Q: What does r²SCAN give for Ga5Bi [Cmmm, orthorhombic]?
A: The D(EF) is 0.38 per eV per atom.

Task: estimate the r²SCAN result for SrCu2Au3 [P6/mmm, hexagonal].
Answer: D(EF) 0.45 per eV per atom

Q: What does r²SCAN give for MgPtZn2 [Pmmn, orthorhombic]?
A: The D(EF) is 0.28 per eV per atom.

Task: estimate the r²SCAN result for SrMg11Rh [C2/m, monoclinic].
Answer: D(EF) 0.53 per eV per atom

Q: What does r²SCAN+rVV10 give for LaY2Bi3 [Immm]?
A: The D(EF) is 0.11 per eV per atom.

Q: What does r²SCAN give for Ca2Ag3InSn4 [P-4m2, tetragonal]?
A: The D(EF) is 0.21 per eV per atom.

Q: What does r²SCAN give for Y3Mg2In4 [C2/m, monoclinic]?
A: The D(EF) is 0.50 per eV per atom.

Q: What does r²SCAN give for YHf3Ru4 [R-3m, rhombohedral]?
A: The D(EF) is 0.24 per eV per atom.